Calculated properties

Formula & Space group & System & Theory & Remark & Result \\
\hline
Ta2O5 (110) (C2/c)/TaBO4 (110) (I41/amd) heterojunction & - & - & r²SCAN+rVV10 with HSE06 band edges & - & Ev(Ta2O5) - Ev(TaBO4) 2.08 eV; Ec(Ta2O5) - Ec(TaBO4) 1.47 eV \\
monoclinic silver nitrite & C2, no. 5 & - & r²SCAN+rVV10 & - & electron effective mass me* along the b direction 1.1 mₑ; electron m* (∥ c) 1.7 mₑ \\
Sc2PdAl8 & P4/mmm & - & r2SCAN meta-GGA & - & interband imaginary permittivity ε″ at 3 eV 17; interband imaginary permittivity ε″ at 5 eV 9.2 \\
In (101) (I4/mmm) with a Ti2GaC (0001) (P63/mmc) overlayer & - & - & r²SCAN+rVV10 & - & W_sep 2.97 J/m^2; minimum atom–atom distance between film and substrate 2.83 Å; contact potential difference V_CPD 0.71 eV \\
trigonal CdYIO6 & P-31c, no. 163 & - & r2SCAN meta-GGA & - & occupation n_2p per O atom 5.0; occupied O 2p band centre relative to the VBM -2.15 eV \\
tetragonal CeCaP2 & I41/amd, no. 141 & wavelength: 850, thickness: 1500, diameter: 20, bias: 2, gap: HSE06, bands: hse06 & a photodiode's simulation (drift-diffusion, with HSE06's gap and carriers and r²SCAN's spectrum) & - & photodiode f_3dB 3.07 GHz; photodiode quantum efficiency (QE) at 850 nm 100 %; bandwidth-efficiency product 3.07 GHz; photocurrent density at saturation 363.7 A/cm² \\
monoclinic UPb2CaO6 & P21/c, no. 14 & - & r²SCAN+SOC & - & intrinsic Seebeck coefficient along the direction of highest electrical conductivity at 900 K 993 uV/K; thermopower S at 900 K (undoped, direction of second-highest electrical conductivity) 952 uV/K; thermoelectric power of the undoped crystal along its least conducting principal axis at 900 K 908 uV/K \\
monoclinic BeHg2Te3 & Cc, no. 9 & temperature: 900, bands: hse06, carriers: electrons, doping: 19 & strained cells' stresses (r²SCAN+rVV10) & - & longitudinal elastic modulus (AMSET input) 75 GPa \\
orthorhombic TlRb2Cl3 & Immm, no. 71 & - & r²SCAN+rVV10 & - & heat of formation -1.9 eV/atom \\
BiCu & - & Sb_Bi (11-fold site) in a sheet, 1 out of 16 & optB88-vdW & - & work function φ 3.9 eV \\
SrCu4Sn2 & I4/mcm & - & r2SCAN meta-GGA & - & heat of formation -0.2 eV/atom \\
orthorhombic IrRhNi & Imm2, no. 44 & - & r2SCAN meta-GGA & - & minimum rhodium–iridium bond distance d_min 2.58 Å; minimum nickel–rhodium bond distance d_min 2.60 Å \\
hexagonal Ti6GeTe2 & P-62m, no. 189 & - & r2SCAN meta-GGA & metallic, and in good metals electrons carry most of the heat & K/μ 2.82; longitudinal speed of sound 5.28 km/s; shear-wave speed cs 2.59 km/s; average acoustic velocity 2.91 km/s; ΘD 331 K; minimum lattice thermal conductivity 0.85 W/m-K \\
orthorhombic HfYGe4 & Amm2, no. 38 & - & r2SCAN meta-GGA & - & interband imaginary permittivity ε″ at 3 eV 16; interband imaginary permittivity ε″ at 5 eV 12 \\
arsenopyrite-type FeSbS & - & - & HSE06 hybrid DFT & - & calculated direct band gap 1.67 eV; calculated Eg^SOC 1.29 eV \\
CdPSe3 on GeSe & - & - & r²SCAN+rVV10 with HSE06 band edges & this method failed a lab check: barrier for holes & Ev(GeSe) - Ev(CdPSe3) 1.22 eV \\
triclinic C28H22Cl2N2 & P-1, no. 2 & - & r²SCAN+rVV10 shifted to the HSE06 gap & - & refractive index at 589 nm in a direction 42° from the a axis 1.71; refractive index at 589 nm for light polarized at 28° to b 2.25; refractive index (589 nm, 47° from c) 4.89 \\
trigonal GaGeAsSe & P3m1, no. 156 & n-type carriers & HSE06+SOC & - & (PF/τ)_max (300 K, abs(S) ≥ 100 μV/K) 20 ×10¹⁰ W/(m K² s) \\
theta-aluminium oxide & - & H_i & HSE06 hybrid DFT & shallow levels aren't counted & maximum stable charge 1 e; q_min (most negative stable charge) -1 e \\
orthorhombic Au4Ba2Ge5 & Fmmm, no. 69 & - & r2SCAN meta-GGA & - & unscreened Drude plasma frequency ħω_p 3.78 eV; minimum unscreened ħω_p over polarizations 3.10 eV; energy of the lowest plasmon mode 12.07 eV; −ε′/ε″ (633 nm) 0.52; solar absorptance αs (opaque) 36 %; light transmittance τv of a 10 nm layer 31 % \\
monoclinic Re2Th2Si2C & C2/m, no. 12 & p-type carriers & HSE06+SOC & - & maximum power factor divided by relaxation time at 300 K 4.9 ×10¹⁰ W/(m K² s); maximum power factor divided by relaxation time at 600 K 8.4 ×10¹⁰ W/(m K² s); maximum power factor divided by relaxation time at 900 K 8.3 ×10¹⁰ W/(m K² s) \\
olivine magnesium orthogermanate & - & H_i, in the growth regime where the defect forms most readily & r²SCAN with HSE06 band edges & - & defect formation energy of the +1 charge state for EF at the valence band edge -2.00 eV; defect formation energy of the -1 charge state for EF at the valence band edge 6.60 eV \\
KBiSn2O6 & P4mm & - & r2SCAN meta-GGA & - & volume 14 Å³ per atom \\
SiGe & P-6m2 & - & CHGNet 0.3.0 (machine-learned potential) & - & volume 22 Å³ per atom \\
triclinic BaGeTe3 & P-1, no. 2 & - & r2SCAN meta-GGA & doubtful: it relaxed to a cell whose proportions differ from the given one's by over 8% & volume 39 Å³ per atom \\
WS2/BiITe heterobilayer & - & - & r²SCAN+rVV10 & - & interlayer binding energy per unit area 14.1 meV Å⁻²; interface spacing 3.55 Å; interfacial dipole 0.0272 eV \\
tetragonal Ni4DyAs2 & P42/mnm, no. 136 & - & r2SCAN meta-GGA & - & bulk modulus 162 GPa \\
triclinic Mo2Cr2Te5 & P-1, no. 2 & - & r²SCAN+rVV10 & the magnetic order is undecided & maximum magnetic moment on an individual atom 3.73 μB; Js 0.37 T; magnitude of the spin polarization at the Fermi level 47 %; energy by which FM order is favored over the best competing order 0.0 meV per magnetic atom \\
trigonal TiGe2O6 & P-31m, no. 162 & in the TiSn2O6 lattice & r²SCANh & - & calculated minimum direct energy gap 2.822 eV \\
tetragonal Ag2ScCa2 & P4/mbm, no. 127 & - & r2SCAN meta-GGA & - & ħω_p 2.56 eV; root-mean-square Fermi velocity 3.31 ×10⁵ m/s; product of electrical resistivity ρ and carrier mean free path λ 27.4 ×10⁻¹⁶ Ω m²; lowest Drude plasma frequency 2.14 eV; largest principal plasma frequency 3.24 eV; ρ × λ (best axis) 18.7 ×10⁻¹⁶ Ω m² \\
trigonal ZnBiCsF6 & P-31c, no. 163 & - & r2SCAN meta-GGA & - & E_above_hull 67 meV atom⁻¹; energy of cohesion 3.73 eV/atom; calculated density 4.61 g/cc; formation enthalpy with spin-orbit coupling -2.589 eV/atom \\
orthorhombic Zn2Rh3Cr & Cmmm, no. 65 & - & r2SCAN meta-GGA & - & DOS(EF) 0.32 per eV per atom \\